DFT-PBE run on SrTiO3 (R3m), neutral Sr vacancy, 35-atom cell finished: largest spin moment on one atom = 0.129 μB
DFT (r2SCAN) run on Cs1 In3 O5 (Pmmm) finished: density = 6.47 g/cm³, cohesive energy = 4.17 eV/atom
r2SCAN+rVV10 run on RbNaPa2Se6 (P-31m) finished: density = 5.01 g/cm³, cohesive energy = 4.73 eV/atom
DFT (r2SCAN) run on CsCoTaTe4 (I-4) finished: largest atomic moment = 2.25 μB, magnetisation = 0.00 T, lead of parallel spins over the best other order = -23 meV per magnetic atom